compound & symmetry & functional & high-frequency dielectric constant (HSE06) \\
\hline
potassium fluorochromate & P1, No. 1 & HSE06, on the structure from r2SCAN & 2.46 \\